r2SCAN run on MoMnFe (Imma) finished: Mo 4d contribution to N(EF) in states per eV per Mo atom = 0.92, Mn 3d contribution to N(EF) in states per eV per Mn atom = 0.64, Fe 3d contribution to N(EF) in states per eV per Fe atom = 0.87
r2SCAN run on trigonal TiVGaN (P-3m1, no. 164) finished: Ti 3d contribution to N(EF) in states per eV per Ti atom = 0.59, V 3d contribution to N(EF) in states per eV per V atom = 0.99, Ga 4s contribution to N(EF) in states per eV per Ga atom = 0.009, Ga 4p contribution to N(EF) in states per eV per Ga atom = 0.12, N 2p contribution to N(EF) in states per eV per N atom = 0.053
r2SCAN run on monoclinic Zr2Mn2Si2C (C2/m, no. 12) finished: Zr 4d contribution to N(EF) in states per eV per Zr atom = 0.48, Mn 3d contribution to N(EF) in states per eV per Mn atom = 0.82, Si 3p contribution to N(EF) in states per eV per Si atom = 0.11, C 2p contribution to N(EF) in states per eV per C atom = 0.12
r2SCAN run on orthorhombic Sc2NbRh5 (Pbam, no. 55) finished: Sc 3d contribution to N(EF) in states per eV per Sc atom = 0.25, Nb 4d contribution to N(EF) in states per eV per Nb atom = 0.38, Rh 4d contribution to N(EF) in states per eV per Rh atom = 0.53
r2SCAN run on cubic Pd3In8Ga (Pm-3m, no. 221) finished: Pd 4d contribution to N(EF) in states per eV per Pd atom = 0.15, In 5s contribution to N(EF) in states per eV per In atom = 0.098, In 5p contribution to N(EF) in states per eV per In atom = 0.31, Ga 4s contribution to N(EF) in states per eV per Ga atom = 0.030, Ga 4p contribution to N(EF) in states per eV per Ga atom = 0.29
r2SCAN+rVV10 run on monoclinic La6InBi2Te3 (C2/m, no. 12) finished: Te 5s contribution to N(EF) in states per eV per Te atom = 0.003, Te 5p contribution to N(EF) in states per eV per Te atom = 0.053
r2SCAN run on Zr6In2Al (P-62m) finished: Zr 4d contribution to N(EF) in states per eV per Zr atom = 1.16, In 5s contribution to N(EF) in states per eV per In atom = 0.025, In 5p contribution to N(EF) in states per eV per In atom = 0.24, Al 3p contribution to N(EF) in states per eV per Al atom = 0.47
r2SCAN+rVV10 run on monoclinic La4SnAs2S (P2/m, no. 10) finished: La 5d contribution to N(EF) in states per eV per La atom = 0.19, La 4f contribution to N(EF) in states per eV per La atom = 0.030, Sn 5s contribution to N(EF) in states per eV per Sn atom = 0.001, Sn 5p contribution to N(EF) in states per eV per Sn atom = 0.36, As 4s contribution to N(EF) in states per eV per As atom = 0.001, As 4p contribution to N(EF) in states per eV per As atom = 0.059
r2SCAN+rVV10 run on monoclinic La4SnSbTe2 (P2/m, no. 10) finished: Te 5s contribution to N(EF) in states per eV per Te atom = 0.002, Te 5p contribution to N(EF) in states per eV per Te atom = 0.050
r2SCAN run on monoclinic Sr2PdCu2 (C2/c, no. 15) finished: Sr 4d contribution to N(EF) in states per eV per Sr atom = 0.53, Pd 4d contribution to N(EF) in states per eV per Pd atom = 0.20, Cu 3d contribution to N(EF) in states per eV per Cu atom = 0.085
r2SCAN run on tetragonal CaPdCuP2 (I-4m2, no. 119) finished: Ca 3d contribution to N(EF) in states per eV per Ca atom = 0.12, Pd 4d contribution to N(EF) in states per eV per Pd atom = 0.20, Cu 3d contribution to N(EF) in states per eV per Cu atom = 0.088, P 3p contribution to N(EF) in states per eV per P atom = 0.24
r2SCAN run on orthorhombic SrRhIn2Al2 (Pmma, no. 51) finished: Sr 4d contribution to N(EF) in states per eV per Sr atom = 0.22, Rh 4d contribution to N(EF) in states per eV per Rh atom = 0.18, In 5s contribution to N(EF) in states per eV per In atom = 0.017, In 5p contribution to N(EF) in states per eV per In atom = 0.24, Al 3p contribution to N(EF) in states per eV per Al atom = 0.15